r²SCAN gives Ba₃W₂O₉ [R-3c] a unit-cell volume (hexagonal axes) of 1253 Å³ and a number of atoms in the cell of 84.